| compound | space group | method | energy width ΔE of the hyperbolic window [eV] | avg. Im ε$_{inter}$ for λ from 800 to 2500 nm |
|---|---|---|---|---|
| tetragonal ScAu$_{2}$In | No. 123 | DFT-r2SCAN | 0.00 | 44 |
| tetragonal Y$_{2}$MgPd$_{2}$ | No. 127 | DFT-r2SCAN | 0.00 | 42 |
| hexagonal NbAu$_{2}$ | No. 191 | DFT-r2SCAN | 0.20 | 25 |
| orthorhombic Sr$_{2}$PtAl | No. 38 | DFT-r2SCAN | 0.00 | 26 |
| tetragonal BaAuGa$_{2}$Sn | No. 107 | DFT-r2SCAN | 0.00 | 27 |
| tetragonal ordered Ta$_{0.8}$Nb$_{0.2}$Mo | No. 123 | DFT-r2SCAN | 0.00 | 30 |
| orthorhombic SrRu$_{2}$Sn$_{3}$ | No. 63 | DFT-r2SCAN | 0.00 | 28 |
| monoclinic La$_{3}$Y$_{2}$ScTe$_{6}$ | No. 12 | r2SCAN+rVV10 | 0.00 | 5.0 |
| orthorhombic Mg$_{2}$Ir$_{2}$Al | No. 71 | DFT-r2SCAN | 0.00 | 24 |
| monoclinic CaMgAg | No. 12 | DFT-r2SCAN | 0.00 | 35 |
| orthorhombic La$_{2}$Mg$_{4}$NiIr | No. 38 | DFT-r2SCAN | 0.00 | 34 |
| BaMgPtGa2 | Imm2 | DFT-r2SCAN | 0.00 | 37 |
| tetragonal Ca$_{2}$Pt$_{4}$ZnSb$_{3}$ | No. 115 | DFT-r2SCAN | 0.00 | 25 |
| rhombohedral SrMg$_{2}$Au$_{2}$Ga$_{2}$ | No. 166 | DFT-r2SCAN | 0.00 | 27 |
| tetragonal V$_{2}$MnNi$_{9}$ | No. 123 | DFT-r2SCAN | 0.00 | 62 |
| tetragonal BaCa$_{2}$MgPt | No. 123 | DFT-r2SCAN | 0.00 | 21 |
| tetragonal La$_{2}$RuSe | No. 99 | r2SCAN+rVV10 | 0.00 | 23 |
| tetragonal Ca$_{2}$TaPt$_{4}$Ga$_{3}$ | No. 115 | DFT-r2SCAN | 0.00 | 35 |
| orthorhombic PtAuZn$_{2}$ | No. 65 | DFT-r2SCAN | 0.00 | 33 |
| orthorhombic BaAu$_{2}$Al$_{3}$ | No. 63 | DFT-r2SCAN | 0.00 | 30 |
| SrCa2Mg | P4/mmm | DFT-r2SCAN | 0.00 | 17 |
| Sc5Rh2PdIn2 | P4/mbm | DFT-r2SCAN | 0.00 | 44 |
| La2CoAu | R-3m | DFT-r2SCAN | 0.00 | 36 |
| monoclinic Sc$_{4}$CPSe$_{2}$ | No. 10 | DFT-r2SCAN | 0.08 | 1.5 |